DFT results

formula & symmetry & theory & unit cell volume (24 atoms) [Å³] \\
\hline
monoclinic Sr₄Au₅Ge₃ & No. 8 & DFT-r2SCAN & 572.6 \\